Calculated properties

Crystal  Symmetry  Method  Result
LaRuSi  P4/nmm  PBEsol  conventional cell volume 124.5 Å³; number of atoms in the cell 6
tungsten trioxide (WO3)  P6_3cm, hexagonal  r²SCAN  conventional cell volume (Z = 6) 362.4 Å³
Sb6C5Se5  Cm, monoclinic  PBEsol  conventional cell volume 689.8 Å³; number of atoms in the cell 32; volume per atom 21.56 Å³
LaZrPt  P4/nmm  r²SCAN  conventional cell volume (6 atoms) 155.6 Å³; volume per atom 25.94 Å³
Rh3S8 (rhodium sulfide)  P2_1/c, monoclinic  r²SCAN  conventional cell volume (22 atoms) 368.1 Å³
MgCu2GeTe4  I-42m, tetragonal  HSE06  conventional cell volume (16 atoms) 458.1 Å³
spinel manganese ferrite  -  optB88-vdW  conventional cell volume (56 atoms) 596.4 Å³
Pb2Sn2SSe3  P3m1, trigonal  PET-OMAD-S (machine-learned potential)  conventional cell volume (8 atoms) 261.9 Å³
Li2BaGeS3Se  Cm  PBEsol  conventional cell volume 365.1 Å³; number of formula units Z 2
Al3AsSb2  P3m1, trigonal  PBE  conventional cell volume 167.8 Å³; number of atoms in the cell 6
CuTa2Sb3 (copper tantalum antimonide)  P-4m2, tetragonal  r2SCAN+SOC  conventional cell volume 118.0 Å³; number of formula units Z 1; volume per atom 19.67 Å³
copper(I) sulfate (Cu2SO4)  Fddd, orthorhombic  r2SCAN+U  conventional cell volume (56 atoms) 699.4 Å³
Bi2Mn2Se5 (bismuth manganese selenide)  R-3m, rhombohedral  r²SCAN  conventional cell volume (hexagonal axes) 761.7 Å³; number of formula units Z 3; volume per atom 28.21 Å³
Ta-Mn compound Ta2Mn  P2_1/m, monoclinic  HSE06  conventional cell volume 93.86 Å³; number of atoms in the cell 6
2H-CuScO2  -  r²SCAN  conventional cell volume 102.6 Å³; number of formula units Z 2
CsLi3Ta4O12  Im-3  PBEsol  conventional cell volume (40 atoms) 461.2 Å³; volume per atom 11.53 Å³
SnTa3S6 (tin tantalum sulfide)  P6_3/mcm, hexagonal  r²SCAN  conventional cell volume (20 atoms) 423.6 Å³
HfSi2GeO8  Cm, monoclinic  SevenNet-0 (machine-learned potential)  conventional cell volume (24 atoms) 261.9 Å³
Ca4OS3  Pmn21  PBE0  conventional cell volume 403.6 Å³; number of formula units Z 2
MgCd3Pd6Si2  R3m  BEEF-vdW  conventional cell volume (hexagonal axes) 615.4 Å³; number of atoms in the cell 36
YMn2SiN  Cmcm  r²SCAN  conventional cell volume (20 atoms) 284.0 Å³; volume per atom 14.20 Å³
W2Nb2C3  C2/m  PBEsol  conventional cell volume 163.6 Å³; number of atoms in the cell 14
Ca8Cu8BiP7 (calcium copper bismuth phosphide)  P-6m2, hexagonal  r²SCAN  conventional cell volume 459.6 Å³; number of atoms in the cell 24
RbTlGa2F8 (rubidium thallium gallium fluoride)  I-4, tetragonal  r²SCAN  conventional cell volume (Z = 2) 418.1 Å³; volume per atom 17.42 Å³